Calculated properties

At the r2SCAN with HSE06 band edges level, O vacancy in HfZr3O8 (I-42m) (site 8i at 0.25 0.25 0.1, in the growth that favours it most) (remark: further charges may be stable) shows a defect formation energy of the +2 charge state for EF at the valence band edge of -8.13 eV, a defect formation energy of the +1 charge state for EF at the valence band edge of -3.55 eV and a defect formation energy of the 0 charge state for EF at the valence band edge of 0.90 eV.